{"formula": "RbIn5S8", "sg": "C2/m, No. 12", "xc": "perturbation theory (r2SCAN)", "high-frequency dielectric constant used as input to AMSET": 6.3}
{"formula": "Cu(111) deposited on Nb2O5(111) (B-type pentoxide type)", "xc": "r2SCAN+rVV10 with HSE06 band edges", "electron barrier height [eV]": 0.49}
{"formula": "CaCu4In", "sg": "F-43m", "xc": "DFT (r2SCAN)", "spectral reflectance R(λ) at 450 nm [%]": 63, "spectral reflectance R(λ) at 550 nm [%]": 64, "spectral reflectance R(λ) at 633 nm [%]": 66, "spectral reflectance R(λ) at 650 nm [%]": 66}
{"formula": "HfZrS2Se2", "sg": "P3m1, No. 156", "xc": "HISS", "calculated largest Eg near the Fermi energy [eV]": 1.663, "calculated energy separation between the highest filled and lowest empty states [eV]": 1.663}
{"formula": "Ti3GeO8", "sg": "Cmmm, No. 65", "xc": "a fit to the RPA's screening (on r2SCAN's bands)", "screening parameter [Å⁻¹]": 1.46}
{"formula": "CeAu2Cd", "sg": "Fm-3m, No. 225", "xc": "DFT (r2SCAN)", "m(Ce) [μ_B]": 0.98}
{"formula": "VMnAs", "sg": "Amm2", "xc": "DFT (r2SCAN)", "calculated energy gap [eV]": 0.00}
{"formula": "YBi(PO4)2", "sg": "I-4m2, No. 119", "xc": "r2SCAN shifted to the HSE06 gap + spin-orbit coupling", "real part of the refractive index at 589 nm with the electric field perpendicular to c": 1.88, "n (E ∥ c, λ = 589 nm)": 1.97}